Computed values

clinopyroxene MgGeO3 in C2/c, (001) surface, 10.2 Å film / r2SCAN (remark: doubtful: it includes the strain energy of another functional's geometry) / E_surf: 1.28 J/m²